Q: What does DFT-r2SCAN give for PtSO4 (space group C2/c)?
A: The volume of the conventional unit cell (Z = 4) is 342.7 Å³.

Q: What does DFT-r2SCAN give for orthorhombic MoCrRuPt (space group No. 47)?
A: The volume of the conventional unit cell is 57.04 Å³ and the number of formula units Z is 1.

Q: What does DFT-r2SCAN give for tetragonal La$_2$Lu$_5$Ru$_2$Rh$_2$ (space group No. 139)?
A: The volume of the conventional unit cell is 498.3 Å³, the number of atoms in the cell is 22 and the volume per atom is 22.65 Å³.

Task: estimate the PET-OMat-S (machine-learned potential) result for hexagonal CaLiGe (space group No. 194).
Answer: volume of the conventional unit cell (Z = 2) 130.8 Å³

Task: estimate the DFT-PBE result for B2 CoFe (space group Pm-3m).
Answer: volume of the conventional unit cell 23.04 Å³ and number of atoms in the cell 2

Task: estimate the DFT-r2SCAN result for PdP2O6 (space group Pmna).
Answer: volume of the conventional unit cell (18 atoms) 244.6 Å³

Task: estimate the optB88-vdW result for rhombohedral Li$_2$TlBiBr$_6$ (space group No. 148).
Answer: volume of the conventional unit cell (hexagonal axes, Z = 3) 1010 Å³ and volume per atom 33.67 Å³

Q: What does DFT-r2SCAN give for orthorhombic MgCd$_2$Zn$_2$S$_5$ (space group No. 44)?
A: The volume of the conventional unit cell (20 atoms) is 447.9 Å³ and the volume per atom is 22.39 Å³.

Q: What does DFT-r2SCAN give for rhombohedral CaY$_7$Ag$_2$GeSi$_6$As$_3$ (space group No. 160)?
A: The volume of the conventional unit cell (hexagonal axes) is 1330 Å³ and the number of formula units Z is 3.

Q: What does DFT-PBE give for cubic Co$_2$P (space group No. 225)?
A: The volume of the conventional unit cell is 137.4 Å³, the number of formula units Z is 4 and the volume per atom is 11.45 Å³.

Q: What does DFT-PBEsol give for Hg2STe (space group P3m1)?
A: The volume of the conventional unit cell is 119.8 Å³ and the number of formula units Z is 1.

Task: estimate the PET-OMat-S (machine-learned potential) result for orthorhombic K$_2$Mg$_3$PbP$_4$ (space group No. 21).
Answer: volume of the conventional unit cell 541.9 Å³ and number of atoms in the cell 20

Task: estimate the r²SCAN+U+rVV10 result for triclinic TlMnF$_4$ (space group No. 2).
Answer: volume of the conventional unit cell 86.34 Å³ and number of formula units Z 1

Q: What does DFT-r2SCAN give for U3Si (space group I4/mcm)?
A: The volume of the conventional unit cell (Z = 4) is 302.8 Å³ and the volume per atom is 18.93 Å³.

Task: estimate the DFT-r2SCAN result for tetragonal SrTa$_7$O$_9$ (space group No. 123).
Answer: volume of the conventional unit cell 214.6 Å³, number of formula units Z 1 and volume per atom 12.62 Å³

Task: estimate the bond-order (force field) result for zincblende CdSe.
Answer: volume of the conventional unit cell 220.8 Å³, number of atoms in the cell 8 and volume per atom 27.60 Å³